| Crystal | Space group | Method | Result |
|---|---|---|---|
| Cu2ZrSe2S | C2/m | r2SCAN meta-GGA | hole mass (along b) 0.33 m_e; hole mass (at 15° from c) 1.2 m_e; hole mass (at 15° from the normal to the bc plane) 1.6 m_e |
| C14H9ClN2 | P2_1 | r²SCAN+rVV10 | hole mass (along b) 2.9 m_e; hole mass (at 14° from the normal to the bc plane) 6.5 m_e; hole mass (at 14° from c) 40 m_e |
| La3NpO4Cl4 | P4mm | r2SCAN meta-GGA | hole mass (in the ab plane) 3.0 m_e |
| Ba2Pd(AsO4)2 | C2/m | r2SCAN meta-GGA | hole mass (along b) 2.2 m_e |
| Rb4LaNp3S8 | R-3m | r²SCAN+rVV10 | hole mass (in the ab plane) 1.1 m_e; hole mass (along c) 19 m_e |
| TlCuPSe3 | P2_1/c | r2SCAN meta-GGA | hole mass (at 12° from c) 2.1 m_e; hole mass (along b) 2.5 m_e; hole mass (at 12° from the normal to the bc plane) 3.2 m_e |
| VSe3 | P2_1/m | r²SCAN+rVV10 | hole mass (along b) 0.95 m_e; hole mass (at 3° from c) 1.7 m_e; hole mass (at 3° from the normal to the bc plane) 7.5 m_e |
| Ba3SeS2 | Immm | r²SCAN+rVV10 | hole mass (along b) 0.65 m_e; hole mass (along c) 1.1 m_e; hole mass (along a) 1.1 m_e |
| ordered AgAlTe0.5S1.5 | C2 | r2SCAN meta-GGA | hole mass (at 6° from a) 1.9 m_e; hole mass (at 6° from the normal to the ab plane) 2.7 m_e; hole mass (along b) 3.8 m_e |
| FrEuO2 | P63/mmc | r2SCAN meta-GGA | hole mass (in the ab plane) 1.6 m_e |
| Na2YWO4(PO4) | Ibca | r2SCAN meta-GGA | hole mass (along b) 9.6 m_e; hole mass (along a) 14 m_e; hole mass (along c) 24 m_e |
| LaAgOS | Pcca | r2SCAN meta-GGA | hole mass (along a) 0.64 m_e; hole mass (along c) 1.0 m_e; hole mass (along b) 2.4 m_e |
| Sr3Ce2ZrP6 | C2/m | r²SCAN+rVV10 | hole mass (along b) 0.78 m_e; hole mass (along a) 0.78 m_e; hole mass (normal to the ab plane) 1.3 m_e |
| Sr2PtNpO6 | C2/m | r2SCAN meta-GGA | hole mass (at 2° from c) 1.4 m_e; hole mass (along b) 2.2 m_e; hole mass (at 2° from the normal to the bc plane) 24 m_e |
| GdScS3 | Pnma | r2SCAN meta-GGA | hole mass (along b) 0.29 m_e; hole mass (along c) 1.3 m_e; hole mass (along a) 1.8 m_e |
| Al2Sn2S5 | Pna2_1 | r2SCAN meta-GGA | hole mass (along c) 0.33 m_e; hole mass (along a) 2.0 m_e; hole mass (along b) 2.2 m_e |